DFT results

When ZnO (0001)A/InGaO₃ (0001) is calculated with r²SCAN+rVV10 with HSE06 band edges, the VBO (film relative to the substrate) is 0.67 eV and the CBO (film relative to the substrate) is -0.10 eV.
When TiO₂ (101) [I4₁/amd]/SnSe₂ (0001) is calculated with r²SCAN+rVV10 with HSE06 band edges, the VBO (film relative to the substrate) is -1.95 eV and the CBO (film relative to the substrate) is 0.37 eV.
We ran r²SCAN+rVV10 with HSE06 band edges on F-43m GaAs(110) on Cmcm Sr2Ta2O7(010) and found that its VBO (film relative to the substrate) is 3.90 eV and its CBO (film relative to the substrate) is 0.851 eV.
We ran r²SCAN+rVV10 with HSE06 band edges on Ga₂AsP (100) [zincblende (110)]/tetragonal BaTiO₃ (100), fit 4 and found that its VBO (film relative to the substrate) is 3.07 eV and its CBO (film relative to the substrate) is 1.54 eV.
When BaS (100)/Ag₂GeO₃ (001) is calculated with r²SCAN+rVV10 with HSE06 band edges, the VBO (film relative to the substrate) is -0.09 eV and the CBO (film relative to the substrate) is 1.74 eV.
We ran r²SCAN+rVV10 with HSE06 band edges on Sr₂PdO₃ (001)/CaF₂ (110) and found that its VBO (film relative to the substrate) is 4.40 eV and its CBO (film relative to the substrate) is -3.07 eV.
When AlSb (110)/Sr₃V₂O₈ (01-12) is calculated with r²SCAN+rVV10 with HSE06 band edges, the VBO (film relative to the substrate) is 3.51 eV and the CBO (film relative to the substrate) is -0.170 eV.
We ran r²SCAN+rVV10 with HSE06 band edges on cubic CdS (110)/TiS₂ (0001) and found that its VBO (film relative to the substrate) is -0.41 eV and its CBO (film relative to the substrate) is 1.09 eV.
We ran r²SCAN+rVV10 with HSE06 band edges on MgTe (10-10)/Ca₄P₂O (001) and found that its VBO (film relative to the substrate) is -0.75 eV and its CBO (film relative to the substrate) is 0.32 eV.
We ran r²SCAN+rVV10 with HSE06 band edges on Fddd Ag2SO4(111) on R-3m CuAlO2(01-12) and found that its VBO (film relative to the substrate) is -1.48 eV and its CBO (film relative to the substrate) is -1.82 eV.
We ran r²SCAN+rVV10 with HSE06 band edges on tetragonal HfO₂ (001)/SnTe (100), fit 2 and found that its VBO (film relative to the substrate) is -4.78 eV and its CBO (film relative to the substrate) is 1.27 eV.
When Li₃NbO₄ (100)/cubic GeTe (100) is calculated with r²SCAN+rVV10 with HSE06 band edges, the VBO (film relative to the substrate) is -3.03 eV and the CBO (film relative to the substrate) is 2.17 eV.
When F-43m AlSb(100) on Fm-3m KCl(100) is calculated with r²SCAN+rVV10 with HSE06 band edges, the VBO (film relative to the substrate) is 4.01 eV and the CBO (film relative to the substrate) is -1.03 eV.
We ran r²SCAN+rVV10 with HSE06 band edges on Ag₂BaSnSe₄ (010)/Ge (111) and found that its VBO (film relative to the substrate) is -0.205 eV and its CBO (film relative to the substrate) is -0.00357 eV.
When CaCN₂ (11-20)/hexagonal CdS (11-20) is calculated with r²SCAN+rVV10 with HSE06 band edges, the VBO (film relative to the substrate) is -0.178 eV and the CBO (film relative to the substrate) is 2.48 eV.
We ran r²SCAN+rVV10 with HSE06 band edges on hexagonal MoS₂ (0001)/LiF (100) and found that its VBO (film relative to the substrate) is 3.57 eV and its CBO (film relative to the substrate) is -6.83 eV.